First-principles data

DFT-PBEsol predicts that LaAgO3 (Ama2) has a unit-cell volume (Z = 4) of 292.9 Å³ and a volume per atom of 14.65 Å³. DFT-PBEsol predicts that LiYCu4 intermetallic (F-43m) has a unit-cell volume (24 atoms) of 351.9 Å³.